Computed values

formula & symmetry & method & result \\
\hline
Ba4FeTaO8 & Cmmm & r²SCAN+U & energy above hull 0.0 meV/atom; density 6.85 g/cm³; formation energy with spin-orbit coupling -2.989 eV/atom \\
Ca3LaIr8 & P3m1 & r2SCAN & unscreened plasma energy of free electrons 3.71 eV; least unscreened plasma energy over polarisations 3.52 eV; lowest plasmon 19.82 eV; plasmonic quality −ε1/ε2 at 633 nm 0.17; sunlight absorbed by an opaque piece 37 %; daylight through a 10 nm film 17 % \\